{"formula": "TiPdGe", "sg": "F-43m", "xc": "PBEsol", "electron effective mass m* [m₀]": 1.13}
{"formula": "AlSb", "sg": "F-43m, cubic", "case": "uniaxial strain ε = +2.25% along [111]", "xc": "GLLB-SC", "remark": "doubtful", "electron effective mass m* [m₀]": 0.37, "experiment": "unstrained AlSb (zincblende, F-43m): electron mass = 0.39 m_e"}
{"formula": "oldhamite (CaS)", "xc": "PBEsol", "electron effective mass m* [m₀]": 0.40}
{"formula": "cubic perovskite CsCdBr3", "sg": "Pm-3m", "xc": "PBE+D3", "electron effective mass m* [m₀]": 0.15}
{"formula": "NaNCO", "sg": "R3m, rhombohedral", "case": "under biaxial strain of +1% in the (0001) plane", "xc": "mBJ", "electron effective mass m* [m₀]": 0.71}
{"formula": "zincblende ZnS", "case": "under biaxial strain of +0.8% in the (001) plane", "xc": "rev-vdW-DF2", "electron effective mass m* [m₀]": 0.16, "experiment": "unstrained ZnS (cubic, F-43m): electron mass = 0.34 m_e"}
{"formula": "LaScLu2O6", "sg": "P3m1, trigonal", "case": "m/n superlattice, m = 2, n = 2", "xc": "PBE", "electron effective mass m* [m₀]": 1.93}
{"formula": "w-BN", "xc": "PBEsol", "electron effective mass m* [m₀]": 0.41}
{"formula": "ordered SnS1.25Se0.75", "sg": "Pm, monoclinic", "xc": "PBE+D3(BJ)", "remark": "doubtful", "electron effective mass m* [m₀]": 0.33}
{"formula": "Sc4In2AlGaN8", "sg": "Fmm2", "xc": "mBJ", "electron effective mass m* [m₀]": 0.84}
{"formula": "GaBP2", "sg": "R3m, rhombohedral", "xc": "PBE", "electron effective mass m* [m₀]": 0.32}
{"formula": "AlB2N3", "sg": "I-4m2", "xc": "revPBE", "electron effective mass m* [m₀]": 0.44}